Simulation summary

[DFT (r2SCAN)] TiFeCuAl (space group #216): reflection dip wavelength λ_dip = 560 nm, R at the reflectance dip = 46 %
[DFT (r2SCAN)] Mg2RhGa (space group P63/mmc): reflection dip wavelength λ_dip = 630 nm, R at the reflectance dip = 52 %
[DFT (r2SCAN)] YMg9Pd3 (space group C2/m): reflection dip wavelength λ_dip = 420 nm, R at the reflectance dip = 49 %
[DFT (r2SCAN)] Ag5(SeO4)F2 (space group #38): reflection dip wavelength λ_dip = 610 nm, R at the reflectance dip = 4 %
[DFT (r2SCAN)] Lu4Ru7Ge6 (space group #229): reflection dip wavelength λ_dip = 460 nm, R at the reflectance dip = 44 %
[DFT (r2SCAN)] YMgPt2Ga2 (space group P-3m1): reflection dip wavelength λ_dip = 470 nm, R at the reflectance dip = 35 %
[DFT (r2SCAN)] YTiN2 (space group R-3m): reflection dip wavelength λ_dip = 600 nm, R at the reflectance dip = 15 %
[DFT (r2SCAN)] Y2Pt3Cu (space group P63/mmc): reflection dip wavelength λ_dip = 740 nm, R at the reflectance dip = 51 %
[DFT (r2SCAN)] Mn2TaAl (space group #225): reflection dip wavelength λ_dip = 550 nm, R at the reflectance dip = 43 %
[r²SCAN+rVV10] BaRhGe (space group P4/nmm): reflection dip wavelength λ_dip = 500 nm, R at the reflectance dip = 30 %
[DFT (r2SCAN)] SrCu9Ge4 (space group I4/mcm): reflection dip wavelength λ_dip = 700 nm, R at the reflectance dip = 62 %
[DFT (r2SCAN)] Co6GeSi (space group #123): reflection dip wavelength λ_dip = 430 nm, R at the reflectance dip = 40 %